First-principles data

Calculations on Rh4Ga3Ge (space group R3) (lattice parameters set to Co4Ga3Ge values) with PBEsol yield a density of states within about 0.2 eV of the Fermi level of 0.458 states/eV per atom.

Calculations on LiCl(100) (Fm-3m) deposited on Cs2PtCl6(111) (Fm-3m), fit 2 with r2SCAN+rVV10 yield a work of separation of 0.203 J/m², a shortest distance across of 3.04 Å and an interface dipole of 0.202 eV.